Within DFT (r2SCAN), Hf2SnSi in Pmma, orthorhombic is found to have a cell volume V of 157.3 Å³ and a number of formula units Z of 2.
Al5P2As2Sb in Imm2 was studied in GFN1-xTB (tight binding), where its cell volume V equals 443.0 Å³ and its number of formula units Z equals 2.
SrCdO2 in P3121, trigonal was studied in DFT (LDA), where its cell volume V (Z = 3) equals 203.6 Å³.
Within DFT (PBEsol), KRbU2O6 in Fm-3m, cubic is found to have a cell volume V (40 atoms) of 634.7 Å³ and a volume per atom of 15.87 Å³.
Ca2TiNbO6 in P4/mmm, tetragonal was studied in CHGNet 0.3.0 (machine-learned potential), where its cell volume V equals 126.4 Å³ and its number of atoms in the cell equals 10.
Within PET-OMat-S (machine-learned potential), SrCa3Ge2 in Pmc21, orthorhombic is found to have a cell volume V of 356.5 Å³ and a number of formula units Z of 2.
delafossite CuAlO2 in R-3m was studied in r2SCAN+U, where its cell volume V (hexagonal axes, 12 atoms) equals 119.2 Å³ and its volume per atom equals 9.930 Å³.
Within MACE-MPA-0 (machine-learned potential), Fe4Sb4Se3S in P1, triclinic is found to have a cell volume V of 212.2 Å³, a number of atoms in the cell of 12 and a volume per atom of 17.68 Å³.
Within PET-MAD-S 1.6 (machine-learned potential), SnPo in F-43m, cubic is found to have a cell volume V of 381.5 Å³ and a number of formula units Z of 4.
SnBiSe3 in R-3, rhombohedral was studied in r2SCAN+D3(BJ), where its cell volume V (hexagonal axes) equals 881.6 Å³, its number of formula units Z equals 6 and its volume per atom equals 29.39 Å³.
Within r2SCAN+rVV10, Na2CeCu2Te4 in C2/m, monoclinic is found to have a cell volume V (Z = 2) of 490.7 Å³.
Au8Zn2Ga in C2/m, monoclinic was studied in hybrid DFT (HSE06), where its cell volume V (Z = 2) equals 370.6 Å³.
Within DFT (r2SCAN), MgCo2AsP in Fmm2, orthorhombic is found to have a cell volume V (Z = 4) of 272.0 Å³.
Within MACE-MPA-0 (machine-learned potential), La4Ag2O in I4/mmm, tetragonal is found to have a cell volume V of 386.9 Å³ and a number of formula units Z of 2.
CaTlInCl4 in Cm, monoclinic was studied in r2SCAN+rVV10+SOC, where its cell volume V (14 atoms) equals 406.3 Å³.
Within DFT (PBEsol), Sc3TiAl2O9 in P4/mmm is found to have a cell volume V of 150.9 Å³, a number of formula units Z of 1 and a volume per atom of 10.06 Å³.
MnO in P63/mmc, hexagonal was studied in r2SCAN+U, where its cell volume V (4 atoms) equals 50.80 Å³.
Within DFT (r2SCAN), WNi2 in C2/m, monoclinic is found to have a cell volume V (Z = 4) of 146.1 Å³.
CSi7 in R3m was studied in DFT (PBEsol), where its cell volume V (hexagonal axes) equals 421.0 Å³ and its number of formula units Z equals 3.
CuInSiS4 in I-4, tetragonal was studied in vdW-DF-cx, where its cell volume V equals 299.8 Å³ and its number of atoms in the cell equals 14.
Within r2SCAN+rVV10, Be3InPS3 in R3m, rhombohedral is found to have a cell volume V (hexagonal axes) of 411.6 Å³, a number of formula units Z of 3 and a volume per atom of 17.15 Å³.
Hf5TiMo2Ga4 in Cm, monoclinic was studied in r2SCAN+SOC, where its cell volume V equals 425.0 Å³, its number of atoms in the cell equals 24 and its volume per atom equals 17.71 Å³.
TaSb3O8 in Pc, monoclinic was studied in DFT (r2SCAN), where its cell volume V equals 319.9 Å³, its number of atoms in the cell equals 24 and its volume per atom equals 13.33 Å³.
K2P2S6 in Immm, orthorhombic was studied in DFT (r2SCAN), where its cell volume V equals 530.8 Å³ and its number of atoms in the cell equals 20.
LiCuAl2Se4 in I-4, tetragonal was studied in r2SCAN+rVV10, where its cell volume V equals 351.5 Å³ and its number of atoms in the cell equals 16.
HgCd4Se5 in P3m1, trigonal was studied in r2SCAN+rVV10, where its cell volume V equals 570.6 Å³, its number of atoms in the cell equals 20 and its volume per atom equals 28.53 Å³.
YNiAl2 in Cmcm was studied in DFT (PBE), where its cell volume V (16 atoms) equals 286.7 Å³ and its volume per atom equals 17.92 Å³.
Within DFT (r2SCAN), Fe2Ni3Si3 in Cmcm, orthorhombic is found to have a cell volume V (32 atoms) of 358.7 Å³.
Hf2SSeTe2 in P3m1 was studied in HSE06+D3(BJ), where its cell volume V equals 302.4 Å³ and its number of formula units Z equals 2.
Within DFT (r2SCAN), Zr2Ag2Al in P4mm, tetragonal is found to have a cell volume V (Z = 2) of 192.2 Å³ and a volume per atom of 19.22 Å³.
Mo4SiGe in Pmc21 was studied in DFT (r2SCAN), where its cell volume V equals 179.4 Å³, its number of atoms in the cell equals 12 and its volume per atom equals 14.95 Å³.
Within DFT (PBEsol), Nb4GeSn3 in P-43m, cubic is found to have a cell volume V of 228.6 Å³, a number of formula units Z of 1 and a volume per atom of 28.58 Å³.